Computed values

Q: What does r²SCAN+rVV10 give for monoclinic Cl4 Tl1 (#12)?
A: The principal component of the electric field gradient at the thallium site is 1.64 ×10²¹ V/m² and the Tl quadrupolar asymmetry parameter ηQ is 0.50.

Q: What does DFT-PBEsol give for MgHg3Se3Te (Pmm2) (remark: doubtful: two programs disagree under PBEsol)?
A: The extinction coefficient at 589 nm is 2.134.

Task: estimate the DFT-r2SCAN result for the (001) surface plane of orthorhombic Ga1 La3 O1 S5 (#62) (GaS termination above S and La).
Answer: azimuthally averaged tensile surface stress 0.3 N/m

Q: What does DFT-r2SCAN give for rhombohedral Ge1 N1 Sc2 (#166)?
A: The mean net atomic charge of Sc from Bader analysis is 1.64 e, the mean net atomic charge of Ge from Bader analysis is -1.28 e and the mean net atomic charge of N from Bader analysis is -1.99 e.